Computed values

Formula	Space group	Functional	Result
orthorhombic Mo3RhB3	#63	DFT (r2SCAN)	B–B nearest-neighbor distance 1.83 Å; nearest-neighbour Rh–B distance 2.17 Å; nearest-neighbour Mo–B distance 2.29 Å
triclinic RhSi4P4	#1	DFT (r2SCAN)	nearest-neighbour Si–P distance 2.23 Å; nearest-neighbour Rh–Si distance 2.35 Å
triclinic K2PbCrCl6	#2	r²SCAN+U+rVV10	nearest-neighbour Cr–Cl distance 2.39 Å; nearest-neighbour Pb–Cl distance 2.83 Å; nearest-neighbour K–Cl distance 3.14 Å
trigonal CdInPuCl6	#163	r²SCAN+U	nearest-neighbour Cd–Cl distance 2.65 Å; nearest-neighbour Pu–Cl distance 2.74 Å; nearest-neighbour In–Cl distance 3.19 Å
8H hexagonal BaMnO3	-	r²SCAN+U	nearest-neighbour Mn–O distance 1.89 Å; nearest-neighbour Ba–O distance 2.84 Å
tetragonal BaRh2Ga2	#139	DFT (r2SCAN)	nearest-neighbour Rh–Ga distance 2.47 Å; nearest-neighbour Ba–Rh distance 3.45 Å
monoclinic Tl3PaU2Te6	#12	r²SCAN+rVV10	nearest-neighbour Pa–Te distance 3.12 Å; nearest-neighbour U–Te distance 3.15 Å; nearest-neighbour Tl–Te distance 3.42 Å
Pb3EuCl8	R-3m	r²SCAN+rVV10	nearest-neighbour Eu–Cl distance 2.86 Å; nearest-neighbour Pb–Cl distance 2.91 Å
hexagonal La3Mg3AuIn2	#189	DFT (r2SCAN)	nearest-neighbour Mg–Au distance 2.97 Å; nearest-neighbour Mg–In distance 3.08 Å; nearest-neighbour La–Au distance 3.17 Å
monoclinic Hf2Pd2Ga3	#12	DFT (r2SCAN)	nearest-neighbour Pd–Ga distance 2.52 Å; Ga–Ga nearest-neighbor distance 2.53 Å; nearest-neighbour Hf–Ga distance 2.77 Å
Ta2V3Cr	R-3m	DFT (r2SCAN)	nearest-neighbour V–Cr distance 2.48 Å; nearest-neighbour Ta–V distance 2.89 Å
monoclinic RbH2BrF8	#12	DFT (r2SCAN)	nearest-neighbour H–F distance 0.95 Å; nearest-neighbour Br–F distance 1.87 Å; nearest-neighbour Rb–F distance 2.90 Å
IrPt	P4/nmm	DFT (r2SCAN)	Ir–Ir nearest-neighbor distance 2.65 Å; Pt–Pt nearest-neighbor distance 2.74 Å
trigonal Ag2ScInO4	#164	DFT (r2SCAN)	nearest-neighbour Ag–O distance 2.07 Å; nearest-neighbour Sc–O distance 2.13 Å; nearest-neighbour In–O distance 2.17 Å
perovskite CaNiH3	-	DFT (r2SCAN)	nearest-neighbour Ni–H distance 1.75 Å; nearest-neighbour Ca–H distance 2.47 Å
rhombohedral Ca4Pt2Au	#166	DFT (r2SCAN)	nearest-neighbour Ca–Pt distance 3.00 Å; nearest-neighbour Ca–Au distance 3.05 Å